First-principles data

Q: What does DD-RSH-CAM give for Li_Zn in magnesium zinc sulfide Mg2ZnS3 (space group Cc, #9) (remark: further charges may be stable)?
A: The (-1/+1) level relative to the valence band maximum is 1.18 eV and the (-1/+1) level's depth below the conduction band minimum is 3.87 eV.

Task: estimate the HSE06 result for Hf4Zr intermetallic (space group I4/m, #87).
Answer: formation energy per atom 0.1 eV atom⁻¹

Task: estimate the PBEsol result for Sc7Ga2Te2 (space group Imm2).
Answer: shear modulus G 41 GPa and elastic modulus 104 GPa

Q: What does r2SCAN+U give for the rubidium manganese oxide Rb3Mn2O8 (space group R-3m, #166)?
A: The magnetic moment at the Mn site is 0.49 μ_B.

Task: estimate the LDA result for chromium monocarbide (space group Cmcm, #63).
Answer: DOS near EF (about ±0.2 eV) 0.577 states/eV per atom and Fermi-surface average of vF 3.640 10⁵ m/s

Task: estimate the r²SCAN result for Ce3In intermetallic (space group Pm-3m, #221).
Answer: smallest cerium–cerium separation d_min 3.46 Å and nearest-neighbour Ce–In distance 3.46 Å

Task: estimate the r2SCAN+rVV10 result for PtNi4 intermetallic (space group I4/m, #87).
Answer: DOS near EF (about ±0.4 eV) 1.152 states/eV per atom, degree of spin polarisation around EF -71.92 % and largest on-site spin moment 0.784 μ_B

Task: estimate the r²SCAN result for Nb4C2SbS (space group P-6m2, #187).
Answer: L* 81, a* value 1, b* value 10 and C*ab 10